Computed values

formula  symmetry  functional  result
Rb₂Mg(H₂P₂O₇)₂·2H₂O  P1̄  DFT (r2SCAN)  unit cell volume (31 atoms) 370.4 Å³
BPd₃  Cmcm  DFT (r2SCAN)  unit cell volume (16 atoms) 215.7 Å³
Ba2Bi  I4/mmm  r2SCAN+rVV10  unit cell volume (Z = 4) 532.0 Å³; volume per atom 44.33 Å³
Ge₃Ra  P6₃/mmc  r2SCAN+rVV10  unit-cell volume 216.8 Å³; number of atoms in the cell 8; volume per atom 27.10 Å³
NaNbSb2O6  Pa-3  r2SCAN+U  unit cell volume (40 atoms) 631.6 Å³; volume per atom 15.79 Å³
N₂SnZn  Pmc2₁  DFT (r2SCAN)  cell volume V 107.5 Å³; number of atoms in the cell 8
Hf₂NSnZr  Cmcm  DFT (r2SCAN)  volume of the conventional unit cell 355.8 Å³; number of atoms in the cell 20
Cd₆Yb  I23  DFT-PBE  unit cell volume 3955 Å³; number of formula units Z 24